Calculated properties

| compound | space group | theory | result |
|---|---|---|---|
| zinc blende cadmium telluride | No. 216 | DFT-r2SCAN | volume of the unit cell (8 atoms) 282.1 Å³; volume per atom 35.26 Å³ |
| RbK4CuO2S | P4/mmm, no. 123 | HISS+SOC | cell volume 242.9 Å³; number of atoms in the cell 9 |
| C<sub>15</sub>H<sub>15</sub>NO<sub>4</sub>S | No. 2 | r2SCAN+rVV10 | cell volume V (Z = 2) 689.8 Å³; volume per atom 9.580 Å³ |
| lead fluoride (PbF<sub>2</sub>) | No. 189 | DFT-r2SCAN | unit-cell volume 139.6 Å³; number of formula units Z 3; volume per atom 15.51 Å³ |
| Zn<sub>2</sub>VO<sub>4</sub> | No. 74 | r2SCAN+U | volume of the unit cell (Z = 4) 295.7 Å³; volume per atom 10.56 Å³ |
| sodium orthothioborate (Na<sub>3</sub>BS<sub>3</sub>) | No. 155 | DFT-PBE | volume of the conventional unit cell (hexagonal axes, 21 atoms) 468.5 Å³; volume per atom 22.31 Å³ |
| anatase hafnium oxide | No. 141 | MACE-MPA-0 (machine-learned potential) | unit cell volume 171.0 Å³; number of atoms in the cell 12 |
| TaCo<sub>6</sub>Ti<sub>5</sub> | No. 65 | DFT-PBEsol | cell volume (Z = 2) 309.2 Å³; volume per atom 12.88 Å³ |
| IrAl | No. 156 | DFT-r2SCAN | conventional cell volume (6 atoms) 85.92 Å³; volume per atom 14.32 Å³ |
| WRuIr2O8 | Pmmm | SevenNet-l3i5 (machine-learned potential) | conventional cell volume (Z = 1) 135.4 Å³; volume per atom 11.28 Å³ |
| 2H-TaS2 | P63/mmc | DFT (LDA) | cell volume V (6 atoms) 110.3 Å³ |
| Pd<sub>2</sub>Ag<sub>5</sub>Au<sub>5</sub> | No. 12 | DFT-r2SCAN | unit-cell volume 406.1 Å³; number of atoms in the cell 24 |